| compound | symmetry | functional | result |
|---|---|---|---|
| Bi₆VO₁₂ | R3̄ | r²SCAN | number of electrons in occupied 2p states per O atom 4.9; centroid of the occupied O 2p PDOS (EF = 0) -2.58 eV |
| NiNpCl₆ | P3̄1m | r2SCAN+U+rVV10 | number of electrons in occupied 3d states per Ni atom 8.3; occupied Ni 3d band center relative to the valence band maximum -3.73 eV; number of electrons in occupied 6d states per Np atom 2.1; number of electrons in occupied 5f states per Np atom 3.9; occupied Np 5f band center relative to the valence band maximum -0.63 eV; number of electrons in occupied 3p states per Cl atom 5.3 |
| ZrNb2Co9 | R-3m | r²SCAN | number of electrons in occupied 4d states per Zr atom 3.1; centroid of the occupied Zr 4d PDOS (EF = 0) -2.72 eV; number of electrons in occupied 4d states per Nb atom 4.4; centroid of the occupied Nb 4d PDOS (EF = 0) -2.41 eV; number of electrons in occupied 3d states per Co atom 7.7; centroid of the occupied Co 3d PDOS (EF = 0) -2.81 eV |
| Pt₄CuGa | C2/m | r²SCAN | number of electrons in occupied 4p states per Ga atom 2.3; centroid of the occupied Ga 4p PDOS (EF = 0) -5.10 eV |
| C7H6O4S | P21/c | r2SCAN+rVV10 | number of electrons in occupied 2p states per C atom 2.5; occupied C 2p band center relative to the valence band maximum -4.69 eV; number of electrons in occupied 1s states per H atom 0.6; occupied H 1s band center relative to the valence band maximum -5.39 eV; number of electrons in occupied 2p states per O atom 4.5; occupied O 2p band center relative to the valence band maximum -3.57 eV |
| Sr2CaMoO6 | P21/c | r²SCAN | number of electrons in occupied 4d states per Mo atom 3.3; occupied Mo 4d band center relative to the valence band maximum -3.80 eV; number of electrons in occupied 2p states per O atom 5.1; occupied O 2p band center relative to the valence band maximum -1.61 eV |
| ordered Ba₀.₅Sr₀.₅Mg₅ | Pmmm | r²SCAN | number of electrons in occupied 5p states per Ba atom 6.0; centroid of the occupied Ba 5p PDOS (EF = 0) -13.93 eV |
| Ca₄Ga₂N | I4₁/amd | r²SCAN | number of electrons in occupied 4s states per Ga atom 1.5; centroid of the occupied Ga 4s PDOS (EF = 0) -5.60 eV; number of electrons in occupied 4p states per Ga atom 3.0; centroid of the occupied Ga 4p PDOS (EF = 0) -1.18 eV; number of electrons in occupied 2p states per N atom 4.9; centroid of the occupied N 2p PDOS (EF = 0) -2.29 eV |
| La₂Pt₉Al | Cmmm | r²SCAN | number of electrons in occupied 3p states per Al atom 2.2; centroid of the occupied Al 3p PDOS (EF = 0) -4.16 eV |
| Sn₃(PO₄)F₃ | R3 | r²SCAN | number of electrons in occupied 2p states per O atom 5.0; occupied O 2p band center relative to the valence band maximum -3.50 eV; number of electrons in occupied 2p states per F atom 5.6; occupied F 2p band center relative to the valence band maximum -4.09 eV |
| YSiF₇ | P2₁/c | r²SCAN | number of electrons in occupied 4d states per Y atom 0.9; occupied Y 4d band center relative to the valence band maximum -2.63 eV; number of electrons in occupied 3p states per Si atom 0.6; occupied Si 3p band center relative to the valence band maximum -4.46 eV; number of electrons in occupied 2p states per F atom 5.6; occupied F 2p band center relative to the valence band maximum -1.90 eV |
| KPdHfF₇ | Pnna | r²SCAN | number of electrons in occupied 2p states per F atom 5.6; occupied F 2p band center relative to the valence band maximum -3.58 eV |
| KMnInF₆ | P3̄1c | r2SCAN+U | number of electrons in occupied 5p states per In atom 0.5; occupied In 5p band center relative to the valence band maximum -4.91 eV; number of electrons in occupied 2p states per F atom 5.7; occupied F 2p band center relative to the valence band maximum -3.89 eV |
| TbPt₂Si₂ | I4/mmm | r²SCAN | number of electrons in occupied 5d states per Tb atom 2.2; centroid of the occupied Tb 5d PDOS (EF = 0) -3.05 eV; number of electrons in occupied 5d states per Pt atom 9.0; centroid of the occupied Pt 5d PDOS (EF = 0) -4.35 eV; number of electrons in occupied 3p states per Si atom 2.9; centroid of the occupied Si 3p PDOS (EF = 0) -4.46 eV |
| Fe₆RhIr | P4/mmm | r²SCAN | number of electrons in occupied 3d states per Fe atom 6.6; centroid of the occupied Fe 3d PDOS (EF = 0) -2.84 eV; number of electrons in occupied 4d states per Rh atom 8.4; centroid of the occupied Rh 4d PDOS (EF = 0) -3.26 eV; number of electrons in occupied 5d states per Ir atom 8.1; centroid of the occupied Ir 5d PDOS (EF = 0) -3.44 eV |
| K₃Na₃NiF₈ | R3̄m | r2SCAN+U | number of electrons in occupied 3p states per K atom 6.0; occupied K 3p band center relative to the valence band maximum -10.99 eV; number of electrons in occupied 3d states per Ni atom 8.2; occupied Ni 3d band center relative to the valence band maximum -1.37 eV; number of electrons in occupied 2p states per F atom 5.8; occupied F 2p band center relative to the valence band maximum -1.98 eV |